compound; symmetry; system; theory; remark; result
ZnO; -; N migration by the vacancy mechanism, wurtzite, on O's site, paired with a vacancy of O, charge +1; RPA+ on HSE06's orbitals; this method missed its lab check; activation energy for migration in the (0 0 1) plane 1.66 eV
Sr6ScCr(BO3)6; R-3; Sr migration by the vacancy mechanism, charge: 2, path: the easiest; HSE06 on a learned potential's paths; -; migration energy barrier 1.69 eV